First-principles data

When K4Tb3ErS8 (space group R-3m) is calculated with r2SCAN+rVV10, the electron mass m* in the basal (ab) plane is 0.53 m₀ and the effective mass of electrons along the crystallographic c axis is 0.75 m₀. We ran r2SCAN+U on Fe4(PO4)3(OH)3 (space group C2/c) and found that its electron effective mass along b is 33 m₀ and its electron effective mass at 28° from [101] is 44 m₀.